Computed values

When FeCr$_3$ (space group Pm$\bar{3}$n, cubic) is calculated with PET-OMat-S (machine-learned potential), the unit cell volume is 90.45 Å³ and the number of formula units Z is 2.
We ran PBE+U on Li4MnF8 (space group P2) and found that its unit cell volume (13 atoms) is 150.4 Å³ and its volume per atom is 11.57 Å³.
We ran optB88-vdW on AgHf$_2$ (space group I4/mmm, tetragonal) and found that its unit cell volume (Z = 2) is 124.3 Å³.
We ran PBEsol on PdTeSe (space group Pmn2$_1$, orthorhombic) and found that its unit cell volume is 134.8 Å³ and its number of formula units Z is 2.